DFT results

According to r²SCAN+U, AgVF6 in P42/mcm has a magnetic moment of 0.0 μB/atom.
At the PBE level, the tantalum iron phosphide TaFeP in #62 shows an enthalpy of formation of -0.9 eV per atom.
At the r²SCAN level, ScAl2N3 in I-4m2 shows a m_e* of 0.49 m_e.
According to PBEsol, the titanium tantalum tungsten nitride Ti₂TaWN₂ in #99 has a minimum optical phonon frequency ω_min at the Γ point (imaginary modes negative) of 77.96 cm-1.